First-principles data

According to DFT (LDA), CrB-type CaSi (Cmcm) has a unit cell volume of 178.2 Å³, a number of formula units Z of 4 and a volume per atom of 22.27 Å³.

At the DFT (r2SCAN) level, ScZr3Ir2 (#26) shows a unit cell volume (Z = 2) of 245.4 Å³.

According to PBEsol+D3, hydrogen (#205) (remark: doubtful: the pseudopotential, basis or grid may have caused an error) has a unit cell volume (8 atoms) of 66.03 Å³.

At the r²SCAN+rVV10 level, K2SrP6 (#191) shows a unit cell volume of 251.8 Å³ and a number of atoms in the cell of 9.